[r²SCAN+rVV10 shifted to the HSE06 gap] C34H30O8 (space group P-1): theoretical offset of the absorption onset above the band gap = 0.00 eV, E_onset (direct absorption, α = 10/μm) = 2.90 eV, α at 589 nm (direct transitions only) = 0.00 per μm, ideal solar cell efficiency for a 0.5 μm thick absorber with direct absorption only = 5.8 %
[r²SCAN shifted to the HSE06 gap] Li3Bi2PuSe6 (space group C2/m, No. 12): theoretical offset of the absorption onset above the band gap = 0.79 eV, E_onset (direct absorption, α = 10/μm) = 3.46 eV, α at 589 nm (direct transitions only) = 0.00 per μm, ideal solar cell efficiency for a 0.5 μm thick absorber with direct absorption only = 7.8 %